Computed values

We ran r2SCAN + spin-orbit coupling on p-type conduction in MgGaAlTe4 (I-4, no. 82) and found that its maximum PF/τ at room temperature is 8.2 ×10¹⁰ W/(m K² s), its maximum PF/τ at 600 K is 23 ×10¹⁰ W/(m K² s) and its maximum PF/τ at 900 K is 37 ×10¹⁰ W/(m K² s).